Computed values

Q: What does r²SCAN50 give for GaLiSe2 (P-4m2, tetragonal)?
A: The volume of the unit cell is 89.47 Å³ and the number of formula units Z is 1.

Task: estimate the r²SCAN result for Hf2Si5C7 (R3m, rhombohedral).
Answer: volume of the unit cell (hexagonal axes) 498.1 Å³, number of atoms in the cell 42 and volume per atom 11.86 Å³